r²SCAN predicts that monoclinic SrNiHfS<sub>3</sub> in P2<sub>1</sub>/m, no. 11 has a magnetization M of 0.01 μB per atom.

r2SCAN+U predicts that BaNp4O12 in C2/m has a V<sub>zz</sub>(Ba) of -4.72 ×10²¹ V/m², a Ba quadrupolar asymmetry parameter η<sub>Q</sub> of 0.68, a magnitude of C<sub>Q</sub>(Ba) of 26.9 MHz and a highest-frequency Ba NQR line of 14.5 MHz.

r2SCAN shifted to the HSE06 gap gives monoclinic LaPa<sub>3</sub>N<sub>6</sub> in P2<sub>1</sub>/m, no. 11 a n(0) of 2.94, an optical permittivity ε<sub>opt</sub> of 8.65, a refractive index at 589 nm of 3.29, a birefringence Δn at long wavelengths of 0.096, a double refraction for 589 nm light of 0.152 and a threshold energy for direct absorption of 1 per micrometer of 2.15 eV.

r²SCAN gives trigonal Ca<sub>2</sub>YS<sub>3</sub> in P-3m1, no. 164 (-1.5% [0001] uniaxial strain) a lattice constant a of 3.978 angstrom, a c-axis lattice parameter of 9.665 angstrom, a crystallographic density D<sub>x</sub> of 3.325 g/cc, an average nearest-neighbor distance ⟨d<sub>NN</sub>⟩ of 2.795 angstrom, a shortest S–neighbor distance in the first coordination shell of 2.783 angstrom and a largest S–ligand distance in the first coordination shell of 2.826 angstrom.

r²SCAN predicts that a-Fe<sub>59</sub>B<sub>32</sub>Co<sub>9</sub> (remark: a learned potential made the glass) has a mass density ρ<sub>m</sub> of 7.20 g/cc.

r²SCAN gives rhombohedral AgPdSe<sub>2</sub> in R-3m, no. 166 a nearest-neighbour Pd–Se distance of 2.58 angstrom and a nearest-neighbour Ag–Se distance of 2.82 angstrom.

r²SCAN predicts that monoclinic La<sub>3</sub>Zn<sub>2</sub>Si<sub>2</sub> in C2/m, no. 12 has an optical reflectivity R at 450 nm of 49 %, an optical reflectivity R at 550 nm of 51 %, an optical reflectivity R at 633 nm of 51 % and an optical reflectivity R at 650 nm of 50 %.

r2SCAN+rVV10 predicts that monoclinic Nb<sub>6</sub>I<sub>13</sub>F in Cc, no. 9 has a crystallographic density D<sub>x</sub> of 5.36 g/cc, a decomposition energy (negative if stable) of 36 meV per atom and an energy of cohesion of 3.79 eV per atom.

r²SCAN predicts that orthorhombic LaPd<sub>5</sub>As<sub>2</sub> in Immm, no. 71 has a magnitude of C<sub>Q</sub>(As) of 52.7 MHz and a highest-frequency As NQR line of 29.5 MHz.

r²SCAN gives trigonal Nb<sub>10</sub>Ge<sub>6</sub>S in P-31m, no. 162 a Fermi-level density of states of 0.46 per eV per atom.

r²SCAN gives tetragonal BaRuZnGa<sub>2</sub> in P4/mmm, no. 123 an ω<sub>p</sub> of 3.31 eV, a v<sub>F</sub>,rms of 6.06 ×10⁵ m/s, a ρλ of 29.2 ×10⁻¹⁶ Ω m², a minimum plasma frequency of 3.17 eV, a largest principal value of ω<sub>p</sub> of 3.37 eV and a ρλ along the most favorable axis of 28.0 ×10⁻¹⁶ Ω m².

PET-MAD-S 1.6 (machine-learned potential) predicts that orthorhombic Li<sub>7</sub>Cu in Cmmm, no. 65 has an atomic volume of 18.1 Å^3/atom.

GGA-PBEsol predicts that rhombohedral Ta<sub>4</sub>Cr in R-3m, no. 166 (in the unit cell of V<sub>4</sub>Cr) (remark: without LO-TO splitting) has a highest-frequency Γ mode without LO–TO splitting of 345 cm⁻¹.

r²SCAN predicts that tetragonal Ru<sub>3</sub>CoAl<sub>4</sub> in I4/mmm, no. 139 has a DOS near E<sub>F</sub> (about ±0.2 eV) of 0.607 states/eV per atom.

r²SCAN predicts that Y4IrPd2 in R-3m has a formation enthalpy of -0.78 eV per atom.

r²SCAN predicts that trigonal Rb<sub>3</sub>GdV<sub>2</sub>O<sub>8</sub> in P-3m1, no. 164 has an atomic volume of 17.7 Å^3/atom.

r²SCAN gives orthorhombic TbPdGa<sub>2</sub> in Cmcm, no. 63 an incompressibility of 108 GPa.

r²SCAN gives cubic Sc<sub>12</sub>Ni<sub>6</sub>Pd in Im-3, no. 204 a V<sub>zz</sub>(Sc) of -1.47 ×10²¹ V/m², a Sc quadrupolar asymmetry parameter η<sub>Q</sub> of 0.62, a magnitude of C<sub>Q</sub>(Sc) of 7.84 MHz, a highest-frequency Sc NQR line of 1.61 MHz, a V<sub>zz</sub>(Ni) of -6.88 ×10²¹ V/m² and a Ni quadrupolar asymmetry parameter η<sub>Q</sub> of 0.88.

r²SCAN gives hexagonal Ti<sub>6</sub>MnIn<sub>2</sub> in P-62m, no. 189 a nearest-neighbour Ti–Mn distance of 2.50 angstrom and a nearest-neighbour Ti–In distance of 2.93 angstrom.

r2SCAN+rVV10 with HSE06 band edges predicts that Mg on In's site in AgIn5Se8 in P-42m (site 1b at 0.5 0.5 0.5) has an acceptor ionization energy (0/−) of 0.18 eV and a (0/−) defect level below the bottom of the conduction band of 1.00 eV.

r²SCAN predicts that tetragonal Sr<sub>2</sub>Pt<sub>3</sub>AuAs<sub>4</sub> in P-4m2, no. 115 has a DOS at the Fermi level (SOC included) of 0.32 per eV per atom.

r2SCAN+rVV10 gives monoclinic Rb<sub>3</sub>Tl<sub>2</sub>AgCl<sub>6</sub> in C2/m, no. 12 an avg. Bader vol. (Rb) of 28.1 Å3, an avg. Bader vol. (Tl) of 32.1 Å3, an avg. Bader vol. (Ag) of 21.7 Å3 and an avg. Bader vol. (Cl) of 33.6 Å3.

r²SCAN predicts that monoclinic RbNaZnBr<sub>4</sub> in P2<sub>1</sub>/m, no. 11 has a non-SOC r2SCAN band gap of 4.30 eV.

r2SCAN+rVV10 predicts that the orthorhombic Si<sub>2</sub>CN<sub>4</sub>(100)/cubic Rh(111) interface (remark: this method missed its lab check) has a film material's bulk static relative permittivity normal to the interface of 5.17 and a bulk ε<sub>∞</sub> of the film material along the surface normal of 2.85.

HSE gives tetragonal Pb<sub>2</sub>MnCl<sub>6</sub> in P4<sub>2</sub>/mnm, no. 136 a theoretical band-gap energy of 4.34 eV.

HSE gives C on O's site in SrSiO3 in P-1 (site 2i at 0.44 0.69 0.86) a (−/2−) defect level above the top of the valence band of 3.65 eV and a (−/2−) defect level below the bottom of the conduction band of 2.54 eV.

r²SCAN gives a (113) slab of tetragonal Nb<sub>6</sub>RuZn in P4/mmm, no. 123 a WF of 4.20 eV.

r2SCAN+rVV10 and r2SCAN predicts that cubic CuSc<sub>5</sub>Te<sub>8</sub> in F-43m, no. 216 has a maximum longitudinal piezoelectric coefficient e<sub>33</sub>* of 0.01 C/m², a maximum longitudinal piezoelectric strain constant of 0.2 pC/N, a highest shear-mode piezoelectric charge coefficient of 0.3 pC/N, an absolute value of the hydrostatic piezoelectric modulus d<sub>h</sub> of 0.0 pC/N, a largest longitudinal piezoelectric voltage constant of 1.4 mV m/N and a (k_t²)_max of 0.0 %.

r²SCAN predicts that monoclinic CaScH<sub>5</sub> in C2/c, no. 15 has a m<sub>h</sub>* (⊥ bc plane) of 0.59 mₑ, a m<sub>h</sub>* along b of 0.87 mₑ and a hole effective mass along the c axis of 0.99 mₑ.

r2SCAN+rVV10 with HSE06 band edges gives a GaS/SiH heterobilayer (remark: this method failed a lab check: barrier for holes) a valence-band offset (bottom layer minus the top layer) of 1.262 eV.

LDA gives monoclinic Cs<sub>2</sub>Hg<sub>2</sub>Br<sub>2</sub>ICl<sub>3</sub> in Pm, no. 6 (remark: doubtful: it includes the strain energy of another functional's geometry) an E<sub>mix</sub> (ref. CsHgBrI<sub>2</sub> and CsHgBrCl<sub>2</sub>, both P21/m) of 3.941 meV per atom.

r²SCAN predicts that cubic Ti<sub>3</sub>BiN in Pm-3m, no. 221 has a modulus of elasticity in shear of 70 GPa and an elastic modulus (E) of 179 GPa.